Computed values

Al1 Ge1 N4 P1 (I2₁2₁2₁) | r2SCAN meta-GGA | cell volume: 287.0 Å³ | number of formula units Z: 4
Cd1 Na2 O4 Si1 (I4̄2m) | r2SCAN meta-GGA | unit cell volume (Z = 2): 216.0 Å³